Simulation summary

[DFT (r2SCAN)] In2Pd3IrLa2 in P3m1: volume of the unit cell (8 atoms) = 175.4 Å³
[r2SCAN+rVV10] MgY3La4Te8 in R-3m: unit cell volume (hexagonal axes, Z = 3) = 1486 Å³
[DFT (PBEsol)] Ta3Ti in R3m: cell volume (hexagonal axes) = 833.8 Å³, number of atoms in the cell = 48
[DFT (LDA)] SnAu2 in I4/mcm: conventional cell volume (12 atoms) = 245.1 Å³
[DFT (PBEsol)] ZrHfGe2O8 in Cm: volume of the conventional unit cell (24 atoms) = 303.9 Å³
[DFT (r2SCAN)] Ga3AlN2As2 in P3m1: unit-cell volume (8 atoms) = 133.5 Å³
[hybrid DFT (HSE06)] TiMn2O5 in Cmcm: volume of the unit cell (Z = 4) = 368.3 Å³
[DFT (r2SCAN)] Nb4SiC3 in P6_3/mmc: unit cell volume (Z = 2) = 201.3 Å³
[DFT (r2SCAN)] ZnVN2 in R-3m: unit cell volume (hexagonal axes, 12 atoms) = 110.8 Å³, volume per atom = 9.235 Å³
[PET-OMat-S (machine-learned potential)] half-Heusler NiErSb in F-43m: conventional cell volume = 251.0 Å³, number of atoms in the cell = 12
[DFT (PBEsol)] Mo3Nb2HfN6 in P3m1: unit-cell volume = 124.1 Å³, number of formula units Z = 1
[DFT (r2SCAN)] Zn2Ca3P4 in C2/m: cell volume V = 365.3 Å³, number of atoms in the cell = 18